* cuprite dicopper oxide (111) surface, terminated by O over 4 Cu: r2SCAN meta-GGA surface energy 0.8 J/m²
* ordered ZnSn0.5Ge0.5P2 (001) surface [I-4, no. 82]: r2SCAN meta-GGA surface energy 0.9 J/m²
* ScRh3Ga2 [P-3m1], (10-10) surface, ending in RhGa over ScRh: r2SCAN meta-GGA surface energy 1.9 J/m²
* Ta4W2Mo3 (10-10) surface [P-3m1, no. 164], 3.9 Å film: EAM (force field) surface energy 2.6 J/m²
* germanium(II) telluride (310) surface [P213, no. 198]: r2SCAN meta-GGA surface energy 0.2 J/m²
* PbF2 [Fm-3m], (110) surface, ending in PbF2 over PbF2: r2SCAN meta-GGA surface energy 0.3 J/m²
* Mg2ZnAs2 (10-12) surface [P3m1, no. 156]: r2SCAN meta-GGA surface energy 0.6 J/m²
* magnesium telluride (110) surface [F-43m, no. 216]: r2SCAN meta-GGA surface energy 0.4 J/m²
* chalcopyrite BeGeN2 (112) surface: r2SCAN meta-GGA (remark: may be polar) surface energy 3.2 J/m²
* RhPd5 (110) surface [P4/mmm, no. 123], 5.8 Å film: HSE06 hybrid DFT (remark: doubtful: it includes the strain energy of another functional's geometry) surface energy 1.6 J/m²
* Ba7Bi3 (101) surface [I4/mmm, no. 139]: r2SCAN+rVV10 surface energy 0.4 J/m²
* lithium metaantimonate (11-26) surface [R3c, no. 161]: r2SCAN+rVV10 (remark: may be polar) surface energy 1.9 J/m²